formula, space group, method, valence-band spin splitting Δv [meV], valence-band spin-splitting constant [eV Å], spin-orbit-induced spin splitting in the conduction band [meV], CB spin-splitting coefficient α [eV Å]
CsRbK2V2O7, C2/m, r²SCAN + SOC, 0.00, 0.00, 0.00, 0.00